{"formula": "TmCuSb₂", "sg": "#129", "xc": "r²SCAN", "volume of the conventional unit cell (Z = 2) [Å³]": 177.4, "volume per atom [Å³]": 22.18}